Computed values

According to r²SCAN, CoRh5Ga4 in P4/mmm (remark: metallic, and in good metals electrons carry most of the heat) has a ratio of bulk modulus to shear modulus of 2.39, a longitudinal wave speed c_L of 5.58 km/s, a shear sound velocity of 2.89 km/s, a mean sound velocity v_m of 3.23 km/s, a Debye temperature (Θ_D) of 405 K and a theoretical minimum κ_L of 1.1 W/m-K. According to r2SCAN+rVV10, C22H19NOSe in P1 has a m_e* at 6° from a of 5.4 m₀, an effective electron mass along a direction 9° from [010] of 15 m₀ and an electron effective mass at 9° from c* of 42 m₀. At the HSE level, SrLaCuGaO5 in Cm shows a calculated direct gap E_g^dir of 3.70 eV. At the r²SCAN level, CaRh4Ge2 in P42/mnm shows an unscreened Drude plasma energy of 3.42 eV, a minimum unscreened plasma energy over polarizations of 2.78 eV, a lowest bulk plasmon energy of 14.77 eV, a solar absorptance of an opaque sample of 39 %, a VLT (10 nm film) of 16 % and a width of the photon-energy range with hyperbolic dispersion of 0.00 eV. At the r²SCAN level, Y2Pt4ZnPb3 in P-4m2 shows a reflectivity R(λ = 589 nm) of 57.47 %, a refractive index at 589 nm of 2.947, an Im(ñ) at 589 nm of 3.483, a refractive index at 193 nm of 1.470 and an Im(ñ) at 193 nm of 1.986. At the r²SCAN level, 2H-AgGaO2 in P63/mmc shows a hole effective mass in the ab plane of 1.6 m₀ and a m_h* along c of 2.0 m₀. At the HSE level, Cu2PtSi in Immm shows a calculated energy gap of 0.00 eV. According to r²SCAN, the (10-12) facet of chromium titanium aluminium carbide in P63/mmc (terminated by Cr over a half-occupied layer of Al2C2, Cr, C and 2 Ti) has a Δz of surface Cr (positive away from the slab center) of -0.28 angstrom. At the r2SCAN+rVV10 level, orthorhombic SiS2 in Ibam shows a ratio of bulk modulus to shear modulus of 2.12, a longitudinal wave speed c_L of 3.64 km/s, a shear sound velocity of 1.96 km/s, a mean sound velocity v_m of 2.18 km/s, a Debye temperature (Θ_D) of 224 K and a theoretical minimum κ_L of 0.50 W/m-K. According to r²SCAN, the point defect Sn_Sb in Sc3Sb2Te in C2/m (1 out of 10) has an a-axis lattice constant of 7.204 angstrom, a b of 12.50 angstrom, a c-axis lattice parameter of 4.161 angstrom, an average nearest-neighbor distance at the 6-coordinate dopant site of 2.900 angstrom and an atomic volume change ΔΩ/Ω_0 of 0.088 %. According to HSE, the point defect Si_Y in a-Y–O (40 at.% Y and 60 at.% O) (remark: this method failed its lab check; a learned potential made the glass) has a site-to-site standard deviation of the ε(+1/-1) transition level relative to the valence band maximum of 0.21 eV. At the r2SCAN with HSE06 band edges level, the point defect Au_Si in diamond cubic elemental silicon in Fd-3m (at the allowed chemical potentials that minimize its formation energy) shows a formation energy (charge +1, Fermi level at VBM) of 1.17 eV, a formation energy (charge -1, Fermi level at VBM) of 2.42 eV and a formation energy (charge -2, Fermi level at VBM) of 3.75 eV. According to r2SCAN+rVV10 with HSE06 band edges, a tetragonal CuAlSe2(110)/cubic ZnS(110) heterostructure has a valence band offset (CuAlSe2 relative to ZnS) of 1.08 eV. According to r²SCAN, stannic oxide in Pbcn has a mass-specific heat capacity at 300 K of 0.370 J g⁻¹ K⁻¹. At the r²SCAN level, SrFe2OSe2 in Pmmn shows a bulk elastic modulus of 52 GPa. At the r²SCAN level, iridium(VI) oxide in P6322 shows an imaginary part of the interband dielectric function at 0.5 eV of 55, an imaginary part of the interband dielectric function at 0.75 eV of 58, an imaginary part of the interband dielectric function at 1 eV of 34, an imaginary part of the interband dielectric function at 1.25 eV of 20, an imaginary part of the interband dielectric function at 1.5 eV of 16 and an imaginary part of the interband dielectric function at 2 eV of 11. According to r2SCAN+rVV10, K6MnS4 in P63mc (at 300 K) has a frequency ω at which the normalized cumulative κ_L of 100 nm grains reaches 50% of 40 1/cm and a frequency ω at which the normalized cumulative κ_L of 100 nm grains reaches 90% of 120 1/cm. At the HSE06+D3 level, MgAl2Se2S2 in R-3m shows a volume per atom of 21.1 A^3/atom. At the HSE level, Cu2PdSi in I-4m2 shows a calculated energy gap of 0.00 eV. At the r²SCAN level, Nb2AlC MAX phase in P63/mmc shows an E_form of -0.60 eV per atom. According to HSE, NbNi2 in Cmcm (biaxially strained by +1.6% in the (001) plane) has a softest optical mode frequency at q = 0 (negative if unstable) of 25.63 1/cm. According to r2SCAN+D3(BJ), In2Bi2Se5 in P-3m1 (biaxially strained by -4.5% in the (0001) plane) has a softest optical mode frequency at q = 0 (negative if unstable) of 24.86 1/cm. According to r²SCAN, W0.64Ta0.36 amorphous alloy (remark: a learned potential made the glass; some cells are partly ordered) has an isochoric specific heat capacity from harmonic phonons at 500 K of 0.135 J g⁻¹ K⁻¹ and an isochoric specific heat capacity from harmonic phonons at 600 K of 0.135 J g⁻¹ K⁻¹. At the HSE level, Sc2GaAlN4 in P2/m (+1% uniaxial deformation along [100]) shows a calculated energy gap of 2.29 eV.